Simulation summary

crystal  symmetry  system  method  remark  result
ordered GaAs₀.₂₅P₀.₇₅  P-43m, cubic  arsenic-on-gallium antisite defect  r2SCAN with HSE06 band edges  -  number of unpaired spins in charge state +2 0.00; number of unpaired spins in charge state +1 1; number of unpaired spins in charge state 0 0.00; number of unpaired spins in charge state -1 1
Bi₃InSn₂Se₈  C2/m, monoclinic  manganese-for-indium substitution  r2SCAN+rVV10 with HSE06 band edges  further charges may be stable  number of unpaired spins in charge state 0 4; number of unpaired spins in charge state -1 5